{"compound": "GaRuSc2", "space_group": "P4/mmm", "method": "r²SCAN", "energy above the ground-state hull [meV/atom]": 47, "cohesive energy Ec [eV atom⁻¹]": 4.96, "D(EF) [per eV per atom]": 0.43, "band value of the electronic specific heat coefficient [mJ/(mol K²)]": 4.04, "density [g/cm3]": 6.24}
{"compound": "Ga2Ni4Sr", "space_group": "I4/mcm", "method": "PBEsol+DMFT", "electronic specific-heat coefficient γ [mJ/(mol K²)]": 20.636}
{"compound": "amorphous hafnium zirconium oxide (Hf0.62Zr0.38O2)", "method": "r2SCAN+rVV10", "remark": "a learned potential made the glass", "vibrational entropy at room temperature [k_B per atom]": 2.39, "zero-point energy per atom [meV/atom]": 67.6}
{"compound": "CaGeO4Zn", "space_group": "Cmcm", "method": "r²SCAN", "phonon entropy at 50 K [J/(mol K)]": 9.1, "phonon entropy at 100 K [J/(mol K)]": 35.0, "phonon entropy at 200 K [J/(mol K)]": 91.0, "phonon entropy at 298 K [J/(mol K)]": 139.3, "phonon entropy at 600 K [J/(mol K)]": 243.6, "phonon entropy at 1000 K [J/(mol K)]": 328.3}
{"compound": "GeLaS3", "space_group": "Pna21", "method": "r²SCAN", "energy above the ground-state hull [meV/atom]": 122, "cohesive energy Ec [eV atom⁻¹]": 4.69, "D(EF) [per eV per atom]": 0.05, "band value of the electronic specific heat coefficient [mJ/(mol K²)]": 0.65, "density [g/cm3]": 4.45}
{"compound": "MgWNi14", "space_group": "P4/mmm", "method": "r²SCAN", "energy above the ground-state hull [meV/atom]": 36, "cohesive energy Ec [eV atom⁻¹]": 4.69, "D(EF) [per eV per atom]": 0.92, "band value of the electronic specific heat coefficient [mJ/(mol K²)]": 34.9, "density [g/cm3]": 9.66, "formation energy with SOC [eV atom⁻¹]": -0.013}
{"compound": "Al3V4", "space_group": "I4/mmm", "method": "PBEsol+DMFT", "electronic specific-heat coefficient γ [mJ/(mol K²)]": 11.753}
{"compound": "CuLa3S7Sn", "space_group": "P63", "method": "r²SCAN", "CV,m at 50 K [J/(mol K)]": 85, "CV,m at 100 K [J/(mol K)]": 176, "CV,m at 200 K [J/(mol K)]": 253, "CV,m at 298 K [J/(mol K)]": 276, "CV,m at 600 K [J/(mol K)]": 293, "CV,m at 1000 K [J/(mol K)]": 298}
{"compound": "BaNb2O6Pb", "space_group": "Fm-3m", "system": "at 7.5 GPa", "method": "PBEsol+DMFT", "electronic specific-heat coefficient γ [mJ/(mol K²)]": 10.36}
{"compound": "H2MgO8S2", "space_group": "P21/c", "method": "r²SCAN", "CV,m at 50 K [J/(mol K)]": 34, "CV,m at 100 K [J/(mol K)]": 79, "CV,m at 200 K [J/(mol K)]": 142, "CV,m at 298 K [J/(mol K)]": 185, "CV,m at 600 K [J/(mol K)]": 255, "CV,m at 1000 K [J/(mol K)]": 289}
{"compound": "IrNaO6Ra2", "space_group": "Fm-3m", "method": "r²SCAN", "energy above the ground-state hull [meV/atom]": 0.0, "cohesive energy Ec [eV atom⁻¹]": 4.75, "D(EF) [per eV per atom]": 0.45, "band value of the electronic specific heat coefficient [mJ/(mol K²)]": 10.7, "density [g/cm3]": 8.53, "formation energy with SOC [eV atom⁻¹]": -1.944}
{"compound": "Mg14YZr", "space_group": "P-6m2", "method": "r²SCAN", "energy above the ground-state hull [meV/atom]": 65, "cohesive energy Ec [eV atom⁻¹]": 2.07, "D(EF) [per eV per atom]": 0.58, "band value of the electronic specific heat coefficient [mJ/(mol K²)]": 21.9, "density [g/cm3]": 2.31}
{"compound": "As2Ta", "space_group": "C2/m", "method": "PET-OMAD-S (machine-learned potential)", "lowest zone-centre optic mode frequency (negative when imaginary) [cm⁻¹]": 121.9, "isotropically averaged linear thermal expansion coefficient (TEC) at room temperature [ppm/°C]": 6.800, "thermodynamic Grüneisen parameter γth at room temperature": 1.234, "heat capacity at constant pressure (300 K) [J/(mol K)]": 70.83, "S_298.15 [J/(mol K)]": 94.26}
{"compound": "Cu2La3Zn", "space_group": "Cmmm", "method": "r²SCAN", "energy above the ground-state hull [meV/atom]": 38, "cohesive energy Ec [eV atom⁻¹]": 3.69, "D(EF) [per eV per atom]": 0.77, "band value of the electronic specific heat coefficient [mJ/(mol K²)]": 10.86, "density [g/cm3]": 6.76}
{"compound": "Ni0.41Cu0.24Al0.23P0.12 glass", "method": "r²SCAN", "remark": "a learned potential made the glass", "vibrational entropy at room temperature [k_B per atom]": 3.49, "zero-point energy per atom [meV/atom]": 39.9}
{"compound": "Co2FeO4", "space_group": "Imma", "experiment": "Co2FeO4 (Fd-3m): standard entropy 30 cal/(mol K) (298 K)", "method": "r2SCAN+U", "phonon entropy at 50 K [J/(mol K)]": 3.5, "phonon entropy at 100 K [J/(mol K)]": 20.3, "phonon entropy at 200 K [J/(mol K)]": 67.2, "phonon entropy at 298 K [J/(mol K)]": 112.7, "phonon entropy at 600 K [J/(mol K)]": 216.3, "phonon entropy at 1000 K [J/(mol K)]": 301.0}